beta-glycine (C<sub>2</sub>H<sub>5</sub>O<sub>2</sub>N) (P2<sub>1</sub>) | r²SCAN+rVV10 | volume of the conventional unit cell 148.6 Å³ | number of formula units Z 2
ZrCu5 (F-43m) | r2SCAN meta-GGA | volume of the conventional unit cell 317.8 Å³ | number of atoms in the cell 24
Gd2S3-type Sc2O3 (Pnma) | MACE-MPA-0 (machine-learned potential) | volume of the conventional unit cell (20 atoms) 213.4 Å³ | volume per atom 10.67 Å³
CaAg(SO<sub>4</sub>)<sub>2</sub> (P-1) | r2SCAN meta-GGA | volume of the conventional unit cell 158.8 Å³ | number of atoms in the cell 12
CaZn<sub>3</sub>Al<sub>2</sub> (Cmmm) | r2SCAN meta-GGA | volume of the conventional unit cell 214.7 Å³ | number of atoms in the cell 12
Mg3Zn2O5 (R-3m) | r2SCAN meta-GGA | volume of the conventional unit cell (hexagonal axes) 283.9 Å³ | number of formula units Z 3 | volume per atom 9.464 Å³
NbMo4PtAl2 (Pm) | PET-OMAD-S (machine-learned potential) | volume of the conventional unit cell 122.3 Å³ | number of atoms in the cell 8
Ag16ScIn7B8S32 (I-4) | HSE06 hybrid DFT | volume of the conventional unit cell 2597 Å³ | number of formula units Z 2
HfTi<sub>3</sub>MoIr<sub>3</sub> (C2/c) | MACE-MPA-0 (machine-learned potential) | volume of the conventional unit cell 502.7 Å³ | number of atoms in the cell 32
Pd12P11S13 (P1) | r2SCAN meta-GGA | volume of the conventional unit cell (36 atoms) 675.7 Å³ | volume per atom 18.77 Å³
CoCuSn<sub>2</sub> (P-6m2) | DFT (PBEsol) | volume of the conventional unit cell (Z = 2) 138.3 Å³ | volume per atom 17.28 Å³
Zn<sub>2</sub>SSe (P3m1) | DFT (PBEsol) | volume of the conventional unit cell 83.21 Å³ | number of formula units Z 1
Ta<sub>2</sub>RuN (P-6m2) | DFT-LDA | volume of the conventional unit cell (4 atoms) 52.33 Å³ | volume per atom 13.08 Å³
Ti4Co2Al5 (P2/m) | DFT (PBEsol) | volume of the conventional unit cell 165.4 Å³ | number of formula units Z 1
rutile-type IrO<sub>2</sub> | r²SCAN+SOC | volume of the conventional unit cell (Z = 2) 63.96 Å³ | volume per atom 10.66 Å³
Ca<sub>2</sub>Pd<sub>4</sub>AgSb<sub>3</sub> (P-4m2) | r2SCAN meta-GGA | volume of the conventional unit cell (10 atoms) 218.3 Å³